According to DFT (r2SCAN), Ba5(BO3)3F [Pnma] (at 300 K) has a frequency ω at which the normalized cumulative κL reaches 50% of 35 cm⁻¹ and a frequency ω at which the normalized cumulative κL reaches 90% of 119 cm⁻¹. According to DFT (r2SCAN), LaSb2O4Cl [P4/mmm] has a calculated energy gap of 0.9 eV. At the hybrid DFT (HSE06) level, BaIn2O4 [P2_1/m] shows an electronic dielectric constant of 3.73, an optical refractive index of 1.93, a birefringence of 0.045, a sub-bandgap reflectance of 0.101 and an αel of 12.5 Å³ per formula unit. According to DFT (r2SCAN), NaAlO2 [Pna21] (at 600 K) has a frequency ω at which the normalized cumulative κL reaches 50% of 73 cm⁻¹ and a frequency ω at which the normalized cumulative κL reaches 90% of 254 cm⁻¹. According to r2SCAN+U+rVV10, SrCo2Br6 [C2/c] has an absolute value of eQV_zz/h at the cobalt nucleus of 30.4 MHz and a highest NQR transition frequency for Co of 6.40 MHz. At the r2SCAN shifted to the HSE06 gap + spin-orbit coupling level, Na4CaU3N8 [R-3m] shows a refractive index at 589 nm (E ⊥ c) of 3.00 and a RI at 589 nm (along c) of 2.31. At the r2SCAN+U level, Sr2TiVO6 [I4/mmm] shows a bulk modulus K of 182 GPa. At the DFT (r2SCAN) level, VMo2Cr [P4/mmm] shows an unscreened Drude plasma frequency ħω_p of 6.83 eV, a lowest volume plasmon energy Ep of 11.16 eV, a fraction of incident sunlight absorbed by an opaque specimen of 34 %, a T_vis of a 10 nm film of 12 %, a width of the hyperbolic frequency range of 0.00 eV and a mean ε2 over 800–2500 nm (interband only, no Drude term) of 40. According to DFT (r2SCAN), Pd7Ge2Sb [I4/mmm] has a CIELAB lightness L* of 80, a colour parameter a* of -3, a color parameter b* of 6 and a C*ab of 7. According to r2SCAN+rVV10, GaAlSe2 [C2/c] has an Al–Se nearest-neighbor distance of 2.37 Å and a Ga–Se nearest-neighbor distance of 2.92 Å. According to DFT (r2SCAN), Y4Ni10Ga21 [C2/m] has a C44 of 78.3 GPa, a C55 of 63.3 GPa, a C66 of 65.2 GPa, a C15 of 12.6 GPa, a C25 of -11.9 GPa and a C35 of -2.1 GPa. At the DFT (r2SCAN) level, CrAl8 [I4/mmm] shows a log-log slope of magnetic moment versus volume of 1.15 and a B of 92.3 GPa. At the DFT (r2SCAN) level, LiIr5Be6 [Immm] shows a DOS at EF of 0.30 per eV per atom. According to r2SCAN+D3(BJ), tin ditelluride [P-3m1] has a lowest q = 0 optical phonon frequency ν_opt (minus sign if imaginary) of 104.9 cm⁻¹. At the DFT (r2SCAN) level, CeNiZn [P-62m] shows a C11 of 116 GPa, a C12 of 54.3 GPa, a C13 of 81.1 GPa, a C33 of 126 GPa and a C44 of 44.6 GPa. According to PBEsol+DMFT, TaMoN2 [P-6m2] has a largest long-lived d-shell local moment in the paramagnetic state of 0.109 μ_B, an instantaneous d-shell moment (maximum over sites) of 1.682 μ_B and a quasiparticle mass renormalisation of 1.089.